| formula | space group | functional | remark | result |
|---|---|---|---|---|
| KLi2NbSi4O12 | C2 | r2SCAN | - | total spin moment 0.00 μB per formula unit |
| orthorhombic AgCuV2O6 | Cmcm, orthorhombic | PBE+U | - | magnetic moment 0.00 μB per formula unit |
| monoclinic Fe5Pt6Zn | C2/m, monoclinic | r2SCAN | - | total magnetic moment 18.18 μB/formula unit |
| monoclinic PdBrCl | P21, monoclinic | rev-vdW-DF2 | - | net moment 0.00 μB/formula unit |
| trigonal BaBi2O6 | P-31m, trigonal | r²SCAN+rVV10 | - | net moment 0.00 μB/formula unit |
| monoclinic EuHfF7 | P21, monoclinic | r²SCAN+rVV10 | the magnetic order is undecided | magnetic moment 6.00 μB/formula unit |
| triclinic KTl2VF6 | P-1, triclinic | r2SCAN | another spin order may be lower | total spin moment 2.0 μB per formula unit |
| rutile-type osmium(IV) oxide | - | rev-vdW-DF2 | - | magnetic moment 0.00 μB per formula unit |
| Mn2FePt9 | P4/mmm | PBEsol | - | magnetic moment per formula unit 13.12 μB |
| rhombohedral CsAuCd2 | R3m, rhombohedral | r2SCAN | - | net magnetic moment 0.00 μB per formula unit |
| Li3Pt | Pm-3m | r2SCAN | - | total magnetization 0.00 μB per formula unit |
| KGdS2 | R-3m | HSE06 | the magnetic order is undecided | total spin moment 0.00 μB per formula unit |